crystal	space group	case	functional	remark	result
Sc4Co2Pd	R-3m, No. 166	-	DFT (r2SCAN)	-	shortest Sc–Co distance 2.67 Å; shortest Sc–Pd distance 2.78 Å
Cr2RuIr9	P4/mmm, No. 123	-	DFT (r2SCAN)	-	DOS(EF) 0.76 per eV per atom
monoclinic gallium sesquioxide	-	Cl_O–C_O complex	hybrid DFT (HSE06)	C_O–Cl_O(+5) may not be converged; the host may rearrange around C_O–Cl_O(+5); shallow levels aren't counted	most positive stable charge state 5 e
Ag2Te	P63/mmc	-	DFT (LDA)	-	lowest ω_opt(Γ) (< 0 if imaginary) 28.65 cm-1
palladous bromide	Pnma, No. 62	-	derived from AMSET without the carriers' screening of phonons (r2SCAN's bands fitted to HSE06's, with spin-orbit coupling), and from the phonons' Boltzmann equation (r2SCAN+rVV10)	-	dimensionless figure of merit at 600 K, optimised over electron concentration, with the phonon thermal conductivity scaled from 300 K 0.9
Au2SnBi	R3m, No. 160	-	r2SCAN+rVV10	-	ΔHf 0.00 eV per atom
Cs2P2SO5	Imm2	-	r2SCAN+D3(BJ)	doubtful: it includes the strain energy of another functional's geometry	ΔHf -2.02 eV per atom
K2HgSnSe4	I-42m, No. 121	(001) in-plane biaxial strain of +1.5%	PET-MAD-S 1.6 (machine-learned potential)	-	lowest ω_opt(Γ) (< 0 if imaginary) 33.53 cm-1
ZrRuI6	P31m, No. 157	-	r2SCAN+rVV10 shifted to the HSE06 gap	-	long-wavelength refractive index 2.43; clamped-ion dielectric permittivity ε(∞) 5.92; real refractive index (589 nm) 2.67; long-wavelength refractive-index anisotropy 0.262; 589 nm birefringence 0.377; lowest photon energy with direct absorption coefficient α_dir ≥ 1 μm⁻¹ 2.62 eV
C8H4ClN2OTl	P21/c, No. 14	-	r2SCAN+rVV10	-	n-type DOS effective mass 8.3 m0; conduction band effective density of states Nc at 300 K 6.1e+20 cm⁻³; energy separation between the two lowest conduction bands 0.00 eV; hole effective mass mp* 16 m0; valence-band density-of-states effective mass 11 m0; hole effective density of states (Nv) at 300 K 8.6e+20 cm⁻³
Pd3Pt2Au4	C2/m	-	DFT (r2SCAN)	-	Pd 4d orbital occupancy per atom 9.3; mean energy of the filled palladium 4d states measured from the Fermi level -2.24 eV; Pt 5d orbital occupancy per atom 9.1; mean energy of the filled platinum 5d states measured from the Fermi level -2.57 eV; Au 5d orbital occupancy per atom 9.7; mean energy of the filled gold 5d states measured from the Fermi level -4.02 eV
ordered Ca2NCl0.5I0.5	R-3m, No. 166	-	hybrid DFT (HSE06)	-	calculated energy gap 3.40 eV